Simulation summary

Task: estimate the G0W0 and the Wannier-Mott model, for the lowest exciton, which may be dark or indirect result for Hg7InS6Cl5 [P-1] (using the r2SCAN-rVV10 relaxed structure) (remark: with the binding by the Wannier–Mott model).
Answer: calculated optical gap 2.65 eV
Experiment gives Hg7InS6Cl5 (triclinic) a band gap of 2.54 eV.

Q: What does G0W0 and the Bethe-Salpeter equation, for the lowest exciton, which may be dark or indirect give for cubic cesium hexabromostannate (using the r2SCAN-rVV10 relaxed structure)?
A: The calculated optical gap is 2.96 eV.